First-principles data

DFT-PBE gives AlGaN4Sc2 [Pmm2] a unit cell volume of 96.57 Å³ and a number of formula units Z of 1. PET-OMAD-S (machine-learned potential) gives BiBr6RbSr [P312] a unit-cell volume of 364.7 Å³ and a number of atoms in the cell of 9. PET-OMat-S (machine-learned potential) gives AgCo [P-6m2] a unit cell volume (Z = 1) of 29.10 Å³. DFT-r2SCAN gives Ag8BiIn3 [R3m] a conventional cell volume (hexagonal axes, Z = 3) of 735.4 Å³.